[r2SCAN+rVV10] KCa15Sb8 (space group P4mm, no. 99): volume of the unit cell = 760.1 Å³, number of atoms in the cell = 24
[MACE-MPA-0 (machine-learned potential)] NiPt3 (space group Pmmm, no. 47): unit-cell volume = 58.71 Å³, number of atoms in the cell = 4, volume per atom = 14.68 Å³
[r2SCAN+rVV10] Fe9AlGa2 (space group P-3m1, no. 164): unit-cell volume = 143.6 Å³, number of formula units Z = 1
[AM05] Ta3Ni (space group Pm-3n): unit cell volume = 127.5 Å³, number of atoms in the cell = 8
[r2SCAN+rVV10] NiGa15Bi8P8 (space group C2, no. 5): cell volume V = 1578 Å³, number of atoms in the cell = 64
[r2SCAN] CsNa3O2 (space group R3m, no. 160): unit cell volume (hexagonal axes) = 345.6 Å³, number of formula units Z = 3
[PET-OMat-S (machine-learned potential)] Ga3GeCN3 (space group Pm, no. 6): volume of the unit cell = 95.05 Å³, number of atoms in the cell = 8
[SevenNet-0 (machine-learned potential)] RbKSrCr2O8 (space group R3m): volume of the unit cell (hexagonal axes) = 642.5 Å³, number of atoms in the cell = 39
[r2SCAN] Hf2CSe (space group R3m, no. 160): conventional cell volume (hexagonal axes) = 189.8 Å³, number of formula units Z = 3
[r2SCAN] Sr4CaSi2 (space group C2/m): unit cell volume (Z = 20) = 4962 Å³
[PBEsol] InGaTe2 (space group I222, no. 23): unit cell volume = 454.5 Å³, number of formula units Z = 4
[revPBE+D3] wurtzite zinc(II) selenide (space group P6_3mc, no. 186): unit cell volume (4 atoms) = 92.57 Å³
[LDA] La2NiP2 (space group I4/mmm, no. 139): unit cell volume = 233.0 Å³, number of atoms in the cell = 10, volume per atom = 23.30 Å³
[PBEsol] YSc2Hf3C5N (space group P1, no. 1): unit cell volume = 151.8 Å³, number of atoms in the cell = 12
[r2SCAN] MgZn3Te4 (space group I-42m, no. 121): unit cell volume = 477.0 Å³, number of formula units Z = 2
[PBEsol] Na3Tl3Ga2N6 (space group P-6, no. 174): volume of the unit cell (14 atoms) = 217.1 Å³
[TM] ditantalum nitride (space group P-31m, no. 162): conventional cell volume (Z = 3) = 119.3 Å³
[r2SCAN] NaCa3Zr4N8 (space group R-3m, no. 166): unit-cell volume (hexagonal axes) = 635.5 Å³, number of atoms in the cell = 48, volume per atom = 13.24 Å³
[r2SCAN] Ca2CoAgN (space group P4/mmm, no. 123): unit cell volume = 91.05 Å³, number of formula units Z = 1
[MACE-MPA-0 (machine-learned potential)] Na3TaSe4 (space group I-42m, no. 121): volume of the unit cell = 523.8 Å³, number of formula units Z = 2
[r2SCAN] Ga2SiSe (space group I-42d): unit cell volume (Z = 4) = 370.1 Å³
[Stillinger-Weber (force field)] Zn2SeTe (space group P3m1, no. 156): cell volume V = 102.5 Å³, number of formula units Z = 1
[rVV10] CaFeSi2O6 (space group C2/c): cell volume V = 456.0 Å³, number of atoms in the cell = 40
[r2SCAN] La2NbCo3Be12 (space group P6/mmm, no. 191): conventional cell volume (Z = 1) = 211.0 Å³